Computed values

Calculations on HfO$_{3}$ (space group Cmcm, No. 63) with r2SCAN+D3(BJ) yield a unit cell volume of 184.5 Å³ and a number of atoms in the cell of 16.